We ran r²SCAN+rVV10 with HSE06 band edges on Cmc21 Ca3Ti2O7(100) on F-43m AlAs(110) and found that its VBO (film relative to the substrate) is -3.46 eV and its CBO (film relative to the substrate) is -1.41 eV.
When YNbP2 (R-3m) is calculated with PBEsol, the lowest zone-centre optic mode frequency (negative when imaginary) is 136.8 1/cm.
We ran r2SCAN on NbO (Pm-3m) and found that its net magnetic moment μ is 0.00 μ_B/atom.
We ran strained cells' stresses (r²SCAN) on epsilon-Lu2S3 and found that its longitudinal modulus used as AMSET input is 128 GPa.
We ran r2SCAN on Cd3ZnS4 (P-43m) and found that its electron-phonon contribution to the band gap temperature coefficient at 300 K (fixed lattice) is -0.36 meV/K, its electron-phonon zero-point renormalization of the band gap (fixed lattice) is -91 meV and its electron-phonon renormalization of the band gap at 300 K (fixed lattice) is -165 meV.
When Ba3CaU2O9 (P-3m1) is calculated with r²SCAN+U shifted to the HSE06 gap, the threshold energy for direct absorption of 1 per micrometer is 5.23 eV, the calculated energy difference ΔE (absorption onset minus band gap) is 1.40 eV, the threshold energy for direct absorption of 10 per micrometer is 5.51 eV, the optical absorption coefficient for vertical transitions at a wavelength of 589 nm is 0.00 per μm and the theoretical maximum power conversion efficiency of a 0.5 μm thick solar cell from direct absorption is 0.1 %.
When BaPdZn3 (Pm-3m) (at 6 GPa) is calculated with LDA, the N(E) within ~0.2 eV of EF is 0.528 states/eV per atom.
We ran r2SCAN on Sc7Au3N2 (Cmmm) and found that its single-crystal elastic constant C44 is 70.5 GPa, its single-crystal elastic constant C55 is 74.0 GPa and its single-crystal elastic constant C66 is 85.2 GPa.
When KCuPuSe3 (Cmcm) is calculated with r²SCAN+rVV10, the hole effective mass along c is 1.1 m_e and the mh* (∥ a) is 5.8 m_e.
When Ba2SrSeO6 (Fm-3m) is calculated with MS2, the ΔEf is -2.30 eV atom⁻¹.
We ran r²SCAN+rVV10 with HSE06 band edges on GaP(110) deposited on BeTe(110) and found that its VBO (film relative to the substrate) is -0.26 eV.
When PaCl3 (Cmcm) is calculated with r²SCAN+rVV10, the energy above the convex hull is 34 meV atom⁻¹, the crystal binding energy relative to isolated atoms is 4.86 eV atom⁻¹, the volumetric mass density is 4.82 g cm⁻³ and the formation energy with SOC is -2.124 eV atom⁻¹.
We ran r2SCAN on InGa3AsBi3 (Amm2) and found that its cell volume per atom is 31.1 Å³/atom.
We ran r²SCAN+rVV10 with HSE06 band edges on Ar(111) deposited on InSe(0001) [P6_3/mmc] and found that its VBO (film relative to the substrate) is -5.26 eV and its CBO (film relative to the substrate) is 4.03 eV.
When YZrCu4Si4 (P4/mmm) is calculated with r2SCAN, the ε2 at 3 eV excluding the intraband (Drude) term is 13 and the ε2 at 5 eV excluding the intraband (Drude) term is 10.
When Eu2Co12P7 (P-6) is calculated with r2SCAN (remark: metallic, and in good metals electrons carry most of the heat), the bulk/shear modulus ratio is 1.70, the longitudinal wave speed cL is 6.37 km s⁻¹, the transverse sound velocity is 3.66 km s⁻¹, the Debye sound velocity vD is 4.07 km s⁻¹, the Debye temp. is 528 K and the κ_min is 1.4 W m⁻¹ K⁻¹.
We ran r2SCAN on BaSrMg2 (P4/mmm) and found that its volume-specific absorption cross-section σ_abs/V of a small sphere in H₂O (400–700 nm) is 31 μm²/μm³ and its volume-specific absorption cross-section σ_abs/V of a small sphere in H₂O (700–1350 nm) is 9.9 μm²/μm³.
We ran HSE06 + SOC on electron transport in Li8CeO6 (R-3) (remark: The electrons are so heavy that they may hop rather than move in bands, which the calculation assumes) and found that its maximum PF/τ at 300 K is 0.19 ×10¹⁰ W/(m K² s), its maximum PF/τ at 600 K is 0.17 ×10¹⁰ W/(m K² s) and its maximum PF/τ at 900 K is 0.21 ×10¹⁰ W/(m K² s).
When CsPbCl3(100) deposited on ZnTe(110) is calculated with r²SCAN+rVV10 with HSE06 band edges, the VBO (film relative to the substrate) is -0.45 eV.
When Ba10LaBi9O30 (P-1) is calculated with r2SCAN, the n(Bi 6s) per atom summed over filled states is 1.3, the normalized first moment of the occupied Bi 6s projected density of states about the VBM is -9.02 eV, the n(Bi 6p) per atom summed over filled states is 1.2, the normalized first moment of the occupied Bi 6p projected density of states about the VBM is -4.67 eV, the n(O 2p) per atom summed over filled states is 5.1 and the normalized first moment of the occupied O 2p projected density of states about the VBM is -2.75 eV.
When Sr2Mg4Ga3Al (P-4m2) is calculated with r2SCAN, the ΔEf is -0.26 eV atom⁻¹.
We ran r2SCAN on Rb2Li2ZrS4 (C2/m) and found that its EFG Vzz (Rb) is -4.01 ×10²¹ V/m², its asymmetry parameter η of the Rb EFG tensor is 0.16, its Rb quadrupolar coupling constant CQ (absolute value) is 12.9 MHz, its frequency of the uppermost Rb NQR line is 6.50 MHz, its EFG Vzz (Li) is -0.047 ×10²¹ V/m² and its asymmetry parameter η of the Li EFG tensor is 0.23.
When BaRuB (P4/nmm) is calculated with r2SCAN, the volumetric mass density is 5.36 g cm⁻³, the E_hull (compound itself excluded from the hull) is -4 meV atom⁻¹, the crystal binding energy relative to isolated atoms is 5.15 eV atom⁻¹ and the electronic DOS g(EF) is 0.55 per eV per atom.
We ran OFR2 on Y3Al (Pm-3m) and found that its cell volume per atom is 26.6 Å³/atom.
When CsKGeSeS2 (C2/m) is calculated with r²SCAN+rVV10, the electron effective mass me* at 22° from the (001) normal is 0.88 m_e, the electron effective mass along [010] is 0.99 m_e and the effective mass of electrons in the [10−1] direction is 2.3 m_e.
We ran vdW-DF3-opt1 on AuAlSiSe4 (I-4) and found that its lowest zone-centre optic mode frequency (negative when imaginary) is 35.01 1/cm.
We ran r²SCAN+rVV10 on C6H14Cl3N2NaO8 (P-1) and found that its single-crystal elastic constant C44 is 7.6 GPa, its single-crystal elastic constant C55 is 2.4 GPa, its single-crystal elastic constant C66 is 3.2 GPa, its single-crystal elastic constant C14 is -1.7 GPa, its single-crystal elastic constant C15 is -0.7 GPa and its single-crystal elastic constant C16 is -1.8 GPa.
When the V_Al–B_Al pair in AlN is calculated with r2SCAN (remark: B_Al–v_Al can rearrange into a lower defect; v_Al can rearrange into a lower defect), the pair binding energy for (B_Al–V_Al)^1+ formed from B_Al^0 + V_Al^1+ (isolated defects minus complex) is 0.58 eV, the pair binding energy for (B_Al–V_Al)^0 formed from B_Al^0 + V_Al^0 (isolated defects minus complex) is 0.50 eV, the pair binding energy for (B_Al–V_Al)^1- formed from B_Al^0 + V_Al^1- (isolated defects minus complex) is 0.51 eV, the pair binding energy for (B_Al–V_Al)^2- formed from B_Al^0 + V_Al^2- (isolated defects minus complex) is 0.40 eV and the pair binding energy for (B_Al–V_Al)^3- formed from B_Al^0 + V_Al^3- (isolated defects minus complex) is 0.34 eV.
We ran r²SCAN+rVV10 on the 121Sb Mössbauer spectrum of Ba2BiSbTe5 (Cmc21) and found that its chemical isomer shift of antimony with respect to InSb is -6.15 mm/s, its electric quadrupole interaction parameter eQV_zz for antimony is 3.43 mm/s, its EFG Vzz (Sb) is 7.82 ×10²¹ V/m² and its asymmetry parameter η of the Sb EFG tensor is 0.99.
When the (001) surface plane of RhNi5Cu6 (P2/m) (18.4 Å film) is calculated with r2SCAN (remark: doubtful), the surface formation energy is 1.85 J/m2.
When CsCrPuO6 (Imma) is calculated with r²SCAN+U, the absolute value of the spin moment μS at the Cr site (SOC included) is 1.71 Bohr magnetons, the absolute value of the spin moment μS at the Pu site (SOC included) is 1.32 Bohr magnetons and the net spin magnetic moment including spin–orbit interaction is 2.96 μB per formula unit.
We ran PBEsol on BaPd (P6_3/mmc) (remark: without LO-TO splitting) and found that its highest-frequency Γ mode without LO–TO splitting is 171 1/cm.